LiSn (Pm-3m)
functional: r2SCAN+rVV10
net magnetic moment: 0.00 μB/formula unit

Sc3FeGe3 (C2/m)
functional: r2SCAN
net magnetic moment: 0.00 μB/formula unit

CdBe2Se3 (Cmc21)
functional: HSE06
net magnetic moment: 0.00 μB/formula unit

Ca4N2IBr (R-3m)
functional: r2SCAN
net magnetic moment: 0.00 μB/formula unit

NaLiNi2O3 (P212121)
functional: PBE+U
net magnetic moment: 0.00 μB/formula unit

AgGaAl4 (R-3m)
functional: revTPSS
net magnetic moment: 0.00 μB/formula unit

Ni2CoGa (F-43m)
functional: MS2
remark: another spin order may be lower
net magnetic moment: 2.41 μB/formula unit

Li2Ca3Mg2F12 (I41/acd)
functional: r2SCAN
net magnetic moment: 0.00 μB/formula unit